First-principles data

| Compound | Symmetry | Functional | Result |
|---|---|---|---|
| Ni₆GeSi | P4/mmm | r2SCAN meta-GGA | per-atom electron population of the occupied Si(3p) states 3.0; occupied Si 3p band center relative to the Fermi level -5.12 eV |
| Al₃Ga₂Mg₃ | P6₃/mmc | r2SCAN meta-GGA | per-atom electron population of the occupied Ga(4s) states 1.4; occupied Ga 4s band center relative to the Fermi level -5.79 eV; per-atom electron population of the occupied Ga(4p) states 2.8; occupied Ga 4p band center relative to the Fermi level -2.90 eV; per-atom electron population of the occupied Al(3p) states 2.5; occupied Al 3p band center relative to the Fermi level -4.06 eV |
| Sm2MnGa6 | Fm-3m | r2SCAN meta-GGA | per-atom electron population of the occupied Ga(4p) states 2.1; occupied Ga 4p band center relative to the Fermi level -3.17 eV |
| MnSrKBr₅ | C2/c | r2SCAN+U+rVV10 | per-atom electron population of the occupied K(3p) states 6.0; barycentre of the filled part of the K 3p band referenced to the valence band edge Ev -12.12 eV; per-atom electron population of the occupied Mn(3d) states 5.2; barycentre of the filled part of the Mn 3d band referenced to the valence band edge Ev -2.80 eV; per-atom electron population of the occupied Br(4p) states 5.7; barycentre of the filled part of the Br 4p band referenced to the valence band edge Ev -1.29 eV |
| PdNi₃La₂Si₄ | P4̄m2 | r2SCAN meta-GGA | per-atom electron population of the occupied Pd(4d) states 9.2; occupied Pd 4d band center relative to the Fermi level -4.03 eV; per-atom electron population of the occupied Si(3p) states 2.9; occupied Si 3p band center relative to the Fermi level -3.23 eV |
| C6H9BrINO | P21/c | r2SCAN+rVV10 | per-atom electron population of the occupied N(2p) states 3.9; barycentre of the filled part of the N 2p band referenced to the valence band edge Ev -8.04 eV; per-atom electron population of the occupied I(5p) states 4.9; barycentre of the filled part of the I 5p band referenced to the valence band edge Ev -1.59 eV; per-atom electron population of the occupied Br(4p) states 5.6; barycentre of the filled part of the Br 4p band referenced to the valence band edge Ev -1.09 eV |
| CaBi2RuO8 | P2/m | r2SCAN meta-GGA | per-atom electron population of the occupied Bi(6s) states 1.2; occupied Bi 6s band center relative to the Fermi level -9.89 eV; per-atom electron population of the occupied Bi(6p) states 1.1; occupied Bi 6p band center relative to the Fermi level -5.24 eV; per-atom electron population of the occupied Ru(4d) states 5.6; occupied Ru 4d band center relative to the Fermi level -4.37 eV |
| Al₄ZnTa | Pmmm | r2SCAN meta-GGA | per-atom electron population of the occupied Ta(5d) states 4.4; occupied Ta 5d band center relative to the Fermi level -2.28 eV; per-atom electron population of the occupied Zn(3d) states 9.9; occupied Zn 3d band center relative to the Fermi level -7.95 eV; per-atom electron population of the occupied Al(3p) states 2.3; occupied Al 3p band center relative to the Fermi level -4.12 eV |
| Ca₂SrBa | F4̄3m | r2SCAN meta-GGA | per-atom electron population of the occupied Ba(5p) states 6.0; occupied Ba 5p band center relative to the Fermi level -14.51 eV |
| NbV3Se2S6 | Pmm2 | r2SCAN+rVV10 | per-atom electron population of the occupied Nb(4d) states 4.0; per-atom electron population of the occupied V(3d) states 3.8; occupied V 3d band center relative to the Fermi level -2.43 eV; per-atom electron population of the occupied Se(4p) states 4.3; occupied Se 4p band center relative to the Fermi level -2.93 eV; per-atom electron population of the occupied S(3p) states 4.4 |
| Al₄IrYSi₂ | P4/mmm | r2SCAN meta-GGA | per-atom electron population of the occupied Si(3p) states 3.1; occupied Si 3p band center relative to the Fermi level -4.19 eV |
| Sc2NiPt | Amm2 | r2SCAN meta-GGA | per-atom electron population of the occupied Sc(3d) states 1.8; occupied Sc 3d band center relative to the Fermi level -2.23 eV; per-atom electron population of the occupied Ni(3d) states 8.9; occupied Ni 3d band center relative to the Fermi level -1.69 eV; per-atom electron population of the occupied Pt(5d) states 9.0; occupied Pt 5d band center relative to the Fermi level -3.94 eV |